Simulation summary

1. LuZn2 (Imma, orthorhombic), (011)-oriented surface, Zn termination above Lu: DFT-r2SCAN surface relaxation Δz of the outer Zn atoms (relative to the slab center, outward positive) -0.18 Å
2. CuMnSbO6 (P42nm, tetragonal), (100)-oriented surface, 3 O termination above CuMnSb, pattern: 2 of 2 that end so: r2SCAN+U surface relaxation Δz of the outer O atoms (relative to the slab center, outward positive) 0.10 Å